| Formula | Space group | Case | Theory | Remark | Result |
|---|---|---|---|---|---|
| NiNb6C4 | Cmcm | - | r2SCAN | - | interband ε_2 at 0.5 eV 85; interband ε_2 at 0.75 eV 58; interband ε_2 at 1 eV 42; interband ε_2 at 1.25 eV 34; interband ε_2 at 1.5 eV 26; interband ε_2 at 2 eV 21 |
| TlMo6O17 | P-3m1 | - | r2SCAN, with faces that a learned potential relaxed and DFT didn't | - | 5 nm particle formation energy from slabs optimized with a machine learning potential rather than DFT -1.986 eV atom⁻¹ |
| Pn-3m SiC2N4(110) with a Fm-3m Al(110) overlayer | - | - | r2SCAN+rVV10 | - | d_min (film–substrate) 1.96 angstrom; interface dipole potential 0.00 eV |
| silver metasilicate | P2_12_12_1 | - | r2SCAN | - | dE_g/dP 1.2 meV/GPa; calculated bandgap volume deformation potential α_V -0.12 eV; calculated dE_g^dir/d ln V -0.15 eV; bulk modulus −V(∂P/∂V) 96.8 GPa |
| CoNi2Rh | Ama2 | - | r2SCAN | - | EFG tensor eigenvalue V_zz for Co 1.92 ×10²¹ V/m²; Co quadrupolar asymmetry parameter η_Q 0.05; abs(C_Q) for Co 19.5 MHz; frequency of the uppermost Co NQR line 4.17 MHz; EFG tensor eigenvalue V_zz for Rh 0.81 ×10²¹ V/m²; Rh quadrupolar asymmetry parameter η_Q 0.37 |
| Pt5PbSi | P4/mmm | (001) surface | RPBE | - | DFT-RPBE adsorption energy E_ad of molecularly adsorbed H2O -0.13 eV |
| WCsAsO6 | Ima2 | - | r2SCAN | - | per-atom electron population of the occupied As(4p) states 1.1; normalized first moment of the occupied As 4p projected density of states about the VBM -6.00 eV; per-atom electron population of the occupied O(2p) states 4.9; normalized first moment of the occupied O 2p projected density of states about the VBM -2.71 eV |
| PbMnCo2 | Fm-3m | - | r2SCAN | - | net spin moment 1.39 μB/atom |
| In8GeTe14 | P222_1 | - | r2SCAN+rVV10 | - | V/N 35.6 Å³ per atom |
| ordered InI0.2Br0.8 | C2/m | - | r2SCAN+rVV10 shifted to the HSE06 gap | - | calculated energy difference ΔE (absorption onset minus band gap) 0.10 eV; direct absorption edge (α = 10 μm⁻¹) 2.24 eV; α_direct at λ = 589 nm 7.4 per μm; η_max of an ideal 0.5 μm thick solar cell (direct transitions only) 27.5 % |
| La8Rh5Ag | I-4 | - | r2SCAN | - | N(E_F) 0.28 per eV per atom |
| Bi6ThCe2Ba3 | C2/m | - | r2SCAN+rVV10 | - | average Bader volume of Ba 30.5 Å3; average Bader volume of Ce 24.1 Å3; average Bader volume of Th 27.1 Å3; average Bader volume of Bi 50.1 Å3 |
| Rh6Zn5Ga | Cmmm | - | r2SCAN | - | EFG tensor eigenvalue V_zz for Ga 0.25 ×10²¹ V/m²; Ga quadrupolar asymmetry parameter η_Q 0.73; abs(C_Q) for Ga 1.03 MHz; frequency of the uppermost Ga NQR line 0.557 MHz |
| amorphous SiBaOxNy (Si:Ba = 63:37, O:N = 49:51) | - | - | r2SCAN+rVV10 | a learned potential made the glass | optical dielectric constant 3.46; static dielectric constant 11.8 |
| KRbTeO4 | Ama2 | - | r2SCAN shifted to the HSE06 gap | - | direct absorption edge (α = 1 μm⁻¹) 5.18 eV; calculated energy difference ΔE (absorption onset minus band gap) 0.48 eV; direct absorption edge (α = 10 μm⁻¹) 5.46 eV; α_direct at λ = 589 nm 0.00 per μm; η_max of an ideal 0.5 μm thick solar cell (direct transitions only) 0.0 % |
| C2H6CoO6 | P2_1/c | - | r2SCAN+U+rVV10 | - | net spin moment 0.00 μB/atom |
| zirconium monosulfide | P4/nmm | - | r2SCAN | - | EFG tensor eigenvalue V_zz for Zr 3.66 ×10²¹ V/m²; Zr quadrupolar asymmetry parameter η_Q 0.00; abs(C_Q) for Zr 15.6 MHz; frequency of the uppermost Zr NQR line 4.67 MHz; EFG tensor eigenvalue V_zz for S 1.79 ×10²¹ V/m²; S quadrupolar asymmetry parameter η_Q 0.00 |
| Pm-3m RbMnF3(100) on P42/nmc ZrO2(001) | - | - | r2SCAN+rVV10 | - | work of interfacial separation 0.853 J/m²; d_min (film–substrate) 2.07 angstrom; interface dipole potential -1.24 eV |
| Cmcm BaPd(010) with an Im-3m Na(110) overlayer, fit 2 | - | - | r2SCAN+rVV10 | - | work of interfacial separation 0.408 J/m²; d_min (film–substrate) 3.11 angstrom; Φ(Na) − Φ(BaPd) 0.763 eV |
| Sr2PaNpS6 | P21/c | - | r2SCAN+rVV10 | - | magnitude of m_s(Np) with SOC 3.41 μB; total spin mag. moment incl. SO coupling 3.84 μB per formula unit |
| LiEuO2 | Pnma | - | r2SCAN | - | spontaneous magnetization 1.33 T |
| Cs2MgSnSe4 | I-42m | on the lattice of Cs2MgSnTe4 | HSE06 | - | calculated smallest valence-to-conduction band gap at the same k-point 2.571 eV |
| Sc2PtP | Amm2 | - | r2SCAN | - | abs. cross section per particle volume (small sphere in water, 400–700 nm) 11 μm²/μm³; abs. cross section per particle volume (small sphere in water, 700–1350 nm) 6.4 μm²/μm³ |
| BaLaAlSe4 | P21/m | - | r2SCAN + SOC | - | spin-orbit-induced spin splitting in the valence band 0.00 meV; valence-band spin-splitting coefficient α 0.00 eV Å; magnitude of the conduction-band spin splitting 0.00 meV; spin-splitting parameter α of the conduction band 0.00 eV Å |
| ZnNa2Si3O8 | P2_1 | - | r2SCAN | - | max. EO coefficient r_ij 0.45 pm/V; maximum electro-optic figure of merit n³r 1.70 pm/V; max. EO figure of merit n³r/ε_r (ε_r parallel to the field) 0.25 pm/V |
| BiInO2 | P63/mmc | holes | r2SCAN + SOC | The undoped crystal's own electrons and holes change the coefficient by 10 μV/K or more up to 10²¹ per cm³ at 300 K, up to 10²¹ at 600 K and up to 10²¹ at 900 K, and the second set's often at heavier doping and lower temperature too. Those values, of which some even have their sign reversed, hang on the overlap, and on giving electrons and holes the same relaxation time. r2SCAN can close a real gap | S at carrier concentration 1e+18 cm⁻³ and T = 300 K 0 μV/K; S at carrier concentration 1e+19 cm⁻³ and T = 300 K 0 μV/K; S at carrier concentration 1e+20 cm⁻³ and T = 300 K 0 μV/K; S at carrier concentration 1e+21 cm⁻³ and T = 300 K -1 μV/K |
| Cu5Ta | P-62m | - | r2SCAN | - | reflectance (589 nm) 53.10 %; RI at 589 nm 3.462; extinction coefficient κ (λ = 589 nm) 3.101; extinction coefficient κ (λ = 193 nm) 1.906 |
| Fd-3m SrPd2(111) on Pbam Ca2SnO4(010) | - | - | r2SCAN+rVV10 | - | d_min (film–substrate) 2.28 angstrom; interface dipole potential -1.75 eV |
| AgPdF6 | P-1 | substitutional oxygen impurity at the fluorine site (site 1 of 6), 1/36 substitution | r2SCAN+rVV10 | doubtful: the average over energy may be far from the value at the Fermi level itself, and can even change the other way | DOS near E_F (about ±0.4 eV) 0.441 states/eV per atom |
| tristrontium tungstate | R-3 | - | r2SCAN | - | formation energy relative to the convex hull 22 meV per atom; atomisation energy per atom 6.01 eV atom⁻¹; density 5.63 g/cm^3; formation energy per atom including spin-orbit coupling -2.966 eV atom⁻¹ |
| Mn3Ni9Ga4 | P4/mmm | - | r2SCAN | - | B_0 175 GPa |
| NbHfB4 | P6/mmm | - | r2SCAN | - | bare conduction-electron plasma energy E_p 7.01 eV; smallest principal Drude plasma energy ħω_p 6.64 eV; position of the lowest plasmon resonance 22.61 eV; LSPR quality factor −ε′/ε″ (λ = 633 nm) 0.45; total solar absorptance of an opaque surface 36 %; visible transmittance T_vis at a film thickness of 10 nm 32 % |